orthorhombic Y2CuS [Cmcm]; r2SCAN; total spin moment per formula unit 0.00 μB
hexagonal HfZrTi4 [P6/mmm]; r2SCAN; total spin moment 0.00 μB/formula unit
Zr32Au14C16PS [Amm2]; r2SCAN; magnetic moment 0.00 μB per formula unit
NaLiMoO4 [P31c]; r2SCAN; total moment μ_tot 0.00 μB per formula unit
rhombohedral Lu2Mo3O12 [R32]; PBE; magnetic moment 0.00 μB/formula unit
triclinic La17Se24 [P1]; r2SCAN; magnetic moment 0.00 μB/formula unit
trigonal BaMoSbO6 [P312]; r²SCAN+U; net magnetic moment 0.00 μB per formula unit
hexagonal GdPdHg [P-62m]; r2SCAN; total spin moment per formula unit 7.4 μB
rhombohedral Na3AuSe2 [R-3c]; HSEsol; magnetic moment 0.00 μB/formula unit
tetragonal Ba2NiGe2O7 [P-421m]; r²SCAN0 (remark: another spin order may be lower); magnetic moment per formula unit 2.00 μB
trigonal BiGaWO6 [P312]; r2SCAN; total magnetic moment per formula unit 0.00 Bohr magnetons
cubic ScTaReIr [F-43m]; r2SCAN; net magnetic moment 0.00 μB per formula unit
trigonal RbYPuCl6 [P-31c]; r²SCAN+U; net moment per formula unit 6.00 μB
trigonal Mg5Se3 [P-3m1]; r²SCAN+rVV10; net moment per formula unit 0.00 μB
tetragonal Ta3Ir4Co [P4/mmm]; PBEsol+SOC (remark: another spin order may be lower); net magnetic moment 2.36 μB per formula unit
WMn4Ni8Cd8 [P4/m]; r2SCAN (remark: the magnetic order is undecided); net magnetic moment 15.97 μB per formula unit
rhombohedral Cs2RbAg3Bi2 [R-3m]; r2SCAN; total magnetic moment 0.00 μB per formula unit
BaNiO2 [Cmcm]; r2SCAN; magnetic moment 0.00 μB/formula unit
rhombohedral Pb4TiGe3O12 [R-3m]; r2SCAN; total spin moment per formula unit 0.00 μB
trigonal Sb2Te [P-3m1]; r²SCAN+rVV10; magnetic moment per formula unit 0.00 μB
FePtInO5 [Pbam]; r²SCAN+U; net magnetic moment 0.00 μB per formula unit
trigonal VSnS4 [P-3m1]; r²SCAN+rVV10 (remark: another spin order may be lower); total magnetic moment 1.00 μB/formula unit
Y2PtO5 [C2/m]; PBEsol; net magnetic moment 0.00 μB/formula unit
triclinic BaHfSe3 [P-1]; r²SCAN+rVV10; total magnetic moment per formula unit 0.00 Bohr magnetons